Calculated properties

We ran r2SCAN+U on Tl2AcPuO6 (C2/m) and found that its E_hull is 160 meV per atom and its density ρ is 9.19 g/cc.
When Ba2GeBi2 (P2_1/c) is calculated with r2SCAN+rVV10, the E_hull is 31 meV per atom, the cohesion energy is 3.58 eV per atom, the density ρ is 6.72 g/cc and the energy of formation including the spin-orbit interaction is -0.859 eV per atom.
When lithium uranium iodide (LiUI6) (P-31m) is calculated with r2SCAN+rVV10, the E_hull is 0.0 meV per atom, the cohesion energy is 3.07 eV per atom, the density ρ is 5.23 g/cc and the energy of formation including the spin-orbit interaction is -1.044 eV per atom.
When Sr2AuBi intermetallic (Fm-3m) is calculated with r2SCAN+rVV10, the E_hull is 39 meV per atom, the cohesion energy is 3.53 eV per atom, the density ρ is 7.80 g/cc and the energy of formation including the spin-orbit interaction is -0.946 eV per atom.
We ran DFT-r2SCAN on silver zinc oxide (Ag2ZnO2) (P4_32_12) and found that its E_hull is 12 meV per atom, its cohesion energy is 3.31 eV per atom and its density ρ is 7.36 g/cc.
When potassium bismuth mercury fluoride (KBiHg2F8) (Pmmm) is calculated with DFT-r2SCAN, the E_hull is 36 meV per atom, the cohesion energy is 3.09 eV per atom, the density ρ is 7.26 g/cc and the energy of formation including the spin-orbit interaction is -2.106 eV per atom.
We ran DFT-r2SCAN on Yb2AmSbO6 (P2_1/c) (remark: Two compounds that might be among its lowest competing phases, Yb3AmO6 (structure by analogy, space group P1, with 40 atoms in its primitive cell) and Yb5Am11O24 (structure by analogy, space group P1, with 40 atoms in its primitive cell), went uncalculated, so the energy above the hull may be too low) and found that its E_hull is 197 meV per atom.
We ran r2SCAN+U on calcium magnesium iron oxide (CaMg14FeO16) (Pmmm) and found that its E_hull is 42 meV per atom and its density ρ is 3.70 g/cc.
We ran r2SCAN+rVV10 on Rb2CaCdAs2 (P-4m2) and found that its E_hull is 0.0 meV per atom, its cohesion energy is 2.73 eV per atom and its density ρ is 4.24 g/cc.
When cesium beryllium fluoride (Cs2BeF4) (P2_1/c) is calculated with DFT-r2SCAN, the E_hull is 23 meV per atom, the cohesion energy is 4.53 eV per atom and the density ρ is 4.08 g/cc.
When Ag2TeSeS2 (Cc) is calculated with r2SCAN+rVV10, the E_hull is 4 meV per atom, the cohesion energy is 3.03 eV per atom, the density ρ is 5.73 g/cc and the energy of formation including the spin-orbit interaction is -0.073 eV per atom.
When lithium nickel nitride (LiNiN) (Pmc2_1) is calculated with DFT-r2SCAN, the E_hull is 188 meV per atom, the cohesion energy is 3.79 eV per atom and the density ρ is 3.46 g/cc.
When Rb4Y3UTe8 (R-3m) is calculated with r2SCAN+rVV10, the E_hull is 2 meV per atom, the cohesion energy is 4.20 eV per atom, the density ρ is 5.18 g/cc and the energy of formation including the spin-orbit interaction is -1.539 eV per atom.
When ZnTi(SO4)3 (R3c) is calculated with DFT-r2SCAN, the E_hull is 0.0 meV per atom, the cohesion energy is 4.67 eV per atom and the density ρ is 2.89 g/cc.
We ran r2SCAN+rVV10 on Na2UO2Cl4 (C2/m) and found that its E_hull is 57 meV per atom, its cohesion energy is 4.50 eV per atom, its density ρ is 2.94 g/cc and its energy of formation including the spin-orbit interaction is -2.378 eV per atom.
When Rb3Ho3US8 (R-3m) is calculated with r2SCAN+rVV10 (remark: 4f levels left out), the E_hull is 9 meV per atom, the density ρ is 4.86 g/cc and the μ_net without 4f moments is 0.00 μB per formula unit.
We ran DFT-r2SCAN on cesium technetium fluoride (CsTcF5) (Pmc2_1) and found that its E_hull is 0.0 meV per atom, its cohesion energy is 4.35 eV per atom and its density ρ is 4.16 g/cc.
We ran r2SCAN+rVV10 on CHN5O3 (Cc) and found that its E_hull is 694 meV per atom, its cohesion energy is 4.18 eV per atom and its density ρ is 2.06 g/cc.
We ran r2SCAN+rVV10 on C12H38CuO14S8 (P-1) and found that its E_hull is 185 meV per atom, its cohesion energy is 3.91 eV per atom and its density ρ is 1.73 g/cc.
We ran DFT-r2SCAN on rubidium samarium terbium oxide (Rb2SmTbO4) (P2/m) (remark: 4f levels left out) and found that its E_hull is 2 meV per atom and its density ρ is 6.37 g/cc.
We ran r2SCAN+U on Ca2MnPtO6 (C2/m) and found that its E_hull is 69 meV per atom, its density ρ is 6.40 g/cc and its energy of formation including the spin-orbit interaction is -2.162 eV per atom.
We ran DFT-r2SCAN on strontium lanthanum gallium oxide (Sr2LaGa11O20) (Cm) and found that its E_hull is 8 meV per atom, its cohesion energy is 5.18 eV per atom and its density ρ is 5.39 g/cc.
When CH8CuN2O5P2 (C2/c) is calculated with r2SCAN+rVV10, the E_hull is 246 meV per atom, the cohesion energy is 4.09 eV per atom and the density ρ is 2.38 g/cc.
We ran r2SCAN+rVV10 on magnesium indium sulfide (Mg2In2S5) (P-3m1) and found that its E_hull is 41 meV per atom, its cohesion energy is 3.86 eV per atom and its density ρ is 3.64 g/cc.